DFT results

[AM05] Cu2O (space group Fm-3m): unit cell volume (12 atoms) = 130.5 Å³
[SevenNet-l3i5 (machine-learned potential)] BiSr2SbO6 (space group C2/m): unit cell volume = 305.7 Å³, number of atoms in the cell = 20, volume per atom = 15.29 Å³
[PBEsol] Cd2Pb3S5 (space group I4/mmm): unit cell volume (20 atoms) = 469.6 Å³
[MACE-MPA-0+D3(BJ) (machine-learned potential)] Sb4SSe3Te2 (space group R3m): unit cell volume (hexagonal axes) = 819.2 Å³, number of formula units Z = 3
[BEEF-vdW] In2Na2GeS6 (space group Cc): unit cell volume = 1177 Å³, number of atoms in the cell = 44
[PBEsol] Al2Ni (space group Immm): unit cell volume = 84.85 Å³, number of formula units Z = 2, volume per atom = 14.14 Å³
[PBE] Mg6SeTe5 (space group P-3m1): unit cell volume (12 atoms) = 313.8 Å³
[PBEsol] Co3CrS4 (space group P-43m): unit cell volume = 127.9 Å³, number of formula units Z = 1
[PBE] phi-In2Ag (space group I4/mcm): unit cell volume (Z = 4) = 280.9 Å³
[PBE] CsCl-type RuSi (space group Pm-3m): unit cell volume = 25.42 Å³, number of atoms in the cell = 2
[r2SCAN+D3(BJ)] Hg2CdTe3 (space group I-4m2): unit cell volume = 417.3 Å³, number of formula units Z = 2
[PBEsol] Al9LaSr2 (space group R-3m): unit cell volume (hexagonal axes) = 762.4 Å³, number of atoms in the cell = 36
[HSE06] PdBaF4 (space group I4/mcm): unit cell volume (Z = 4) = 420.2 Å³
[r2SCAN+U] Gd2Mo4O15 (space group P21/c): unit cell volume (42 atoms) = 685.4 Å³, volume per atom = 16.32 Å³
[r2SCAN] MgKBN2 (space group I-4m2): unit cell volume (10 atoms) = 184.4 Å³
[r2SCAN] Ir5FeLa4 (space group C2/m): unit cell volume = 435.0 Å³, number of atoms in the cell = 20
[HSE06] Ga2Ir2La (space group I4/mmm): unit cell volume = 188.0 Å³, number of atoms in the cell = 10
[PET-MAD-S 1.6 (machine-learned potential)] Ag6SiSb (space group Pmm2): unit cell volume (8 atoms) = 144.5 Å³, volume per atom = 18.06 Å³
[HSE06] Lu4CGa2 (space group I4/mmm): unit cell volume = 313.5 Å³, number of atoms in the cell = 14, volume per atom = 22.39 Å³
[PET-MAD-S 1.6 (machine-learned potential)] TiSi (space group Cmmm): unit cell volume (Z = 2) = 58.02 Å³
[revTPSS] CrV5 (space group Cmmm): unit cell volume = 152.9 Å³, number of atoms in the cell = 12
[PET-MAD-S 1.6+D3(BJ) (machine-learned potential)] PtHfSe4 (space group P2/m): unit cell volume = 138.6 Å³, number of atoms in the cell = 6
[r2SCAN] Pt23Co4 (space group P-31m): unit cell volume = 400.4 Å³, number of atoms in the cell = 27
[PBE] VTiCr4C4 (space group C2/m): unit cell volume = 195.2 Å³, number of formula units Z = 2
[r2SCAN] InCu2Ca (space group Pmma): unit cell volume = 152.9 Å³, number of atoms in the cell = 8
[MEAM (force field)] hcp Pt (space group P63/mmc): unit cell volume (2 atoms) = 30.10 Å³
[HSE06] Sn4AuPd (space group P4/mmm): unit cell volume = 143.5 Å³, number of atoms in the cell = 6, volume per atom = 23.92 Å³
[PET-OMat-S (machine-learned potential)] Co2LaCeSi2 (space group P4mm): unit cell volume (6 atoms) = 116.2 Å³
[MS-PBEl] Al2PSb (space group R3m): unit cell volume (hexagonal axes) = 301.8 Å³, number of formula units Z = 3, volume per atom = 25.15 Å³
[r2SCAN] In5Ag4Sr2 (space group Fmmm): unit cell volume (Z = 4) = 1122 Å³
[PBE+U] SrSm2MnO5 (space group P4/mbm): unit cell volume (Z = 2) = 254.5 Å³, volume per atom = 14.14 Å³
[r2SCAN] cooperite (PtS): unit cell volume (Z = 2) = 74.68 Å³, volume per atom = 18.67 Å³